According to r2SCAN meta-GGA, FrTlS<sub>2</sub>O<sub>8</sub> (space group R-3) has a mean Bader charge on francium atoms of 0.95 e, a mean Bader charge on thallium atoms of 1.88 e, a mean Bader charge on sulfur atoms of 4.06 e and a mean Bader charge on oxygen atoms of -1.37 e. At the r²SCAN+rVV10 level, Cs<sub>3</sub>Pm<sub>2</sub>BiS<sub>6</sub> (cesium promethium bismuth sulfide) (space group C2/m) shows a mean Bader charge on cesium atoms of 0.79 e, a mean Bader charge on promethium atoms of 1.96 e, a mean Bader charge on bismuth atoms of 1.38 e and a mean Bader charge on sulfur atoms of -1.28 e.